When the yttrium titanium aluminum carbide YTi$_2$AlC (P4/mmm) is calculated with rSCAN (remark: doubtful: it includes the strain energy of another functional's geometry), the E$_{mix}$ (ref. Y$_3$AlC and Ti$_3$AlC, both Pm-3m) is 161.6 meV atom⁻¹.